We ran revTPSS on intermetallic PtCo2Ni (space group P3m1, no. 156) (remark: another spin order may be lower) and found that its total magnetic moment per formula unit is 4.55 μB.

When the cesium thallium titanium oxide CsTlTiO4 (space group I-4, no. 82) is calculated with PBE, the net moment is 0.00 μB/formula unit.

When intermetallic CeCu4Al2 (space group I4/mmm, no. 139) is calculated with r2SCAN, the total spin moment is 0.00 μB/formula unit.

When the silver tin fluoride AgSnF5 (space group C2/c, no. 15) is calculated with r2SCAN, the magnetic moment is 0.00 μB/formula unit.

When the thallium scandium selenide TlScSe2 (space group R-3m, no. 166) is calculated with r²SCAN+rVV10, the net moment per formula unit is 0.00 μB.

When the rubidium strontium neptunium chloride RbSrNpCl6 (space group P-31c, no. 163) is calculated with r²SCAN+rVV10, the magnetic moment per formula unit is 0.00 μB.

We ran r²SCAN+rVV10 on intermetallic FePd2Pt (space group Pmmm, no. 47) (remark: another spin order may be lower) and found that its total spin moment is 4.23 μB/formula unit.

When the thallium iron iodide Tl3FeI5 (space group Ibam, no. 72) is calculated with r²SCAN+U+rVV10, the net magnetic moment per formula unit is 0.00 μB.

We ran r2SCAN on the lithium copper iron oxide LiCu4FeO8 (space group C2/m, no. 12) and found that its magnetic moment is 5.00 μB per formula unit.

When Zr3VS3Se5 (space group P3m1, no. 156) is calculated with GAM (remark: another spin order may be lower), the total magnetic moment is 1.19 μB per formula unit.

We ran r2SCAN on intermetallic Y4RhGa3 (space group Pmm2, no. 25) and found that its magnetic moment is 0.77 μB/formula unit.

We ran vdW-DF-cx+U on intermetallic ErAu2In (space group Fm-3m, no. 225) (remark: other calculations of this phase find no net moment) and found that its net moment per formula unit is 3.00 μB.